Computed values

Crystal; Space group; Functional; Perceptual lightness L*; Redness (a*); CIE b*; C* value in CIELAB color space
Y2PtGe3; Fmmm; r2SCAN; 77; 0.00; 3; 3
Hf2ZrRh; P4/mmm; r2SCAN; 82; -1; 7; 7
Sr2RhPd3As4; P-4m2; r2SCAN; 75; 1; 18; 18
GaAu₂Y₃; P4/mmm; r2SCAN; 78; 1; 7; 7
Ti2CrCo; P4/mmm; r2SCAN; 78; 0.00; 0.00; 0.00
Al₂Zn₁₅Ba₂; R3̄m; r2SCAN; 89; 0.00; 0.00; 0.00
Ga₃InSr₂; Fmmm; r2SCAN; 71; 13; 5; 14
Ni₂₁W₂B₆; Fm3̄m; r2SCAN; 80; 2; 4; 5
Pd₆TiMg; P4/mmm; r2SCAN; 85; 0.00; 3; 3
Ga₂Pt₄Y₃; C2/m; r2SCAN; 74; 7; 5; 9
AlInAu₂Pd₂Ti₂; P4̄m2; r2SCAN; 71; -1; -4; 4
Ni3Rh2; Immm; r2SCAN; 87; 0.00; 1; 1